Calculated properties

At the r2SCAN level, strontium orthogermanate (P2_1/c) shows a Frohlich mass (electron) of 0.41 m_e.
According to r2SCAN, Ag2CdSiS4 (I-42m) has a Frohlich mass (hole) of 1.4 m_e and a Frohlich mass (electron) of 0.22 m_e.
According to r2SCAN, chalcopyrite CuBSe2 has a Frohlich mass (hole) of 0.49 m_e and a Frohlich mass (electron) of 0.44 m_e.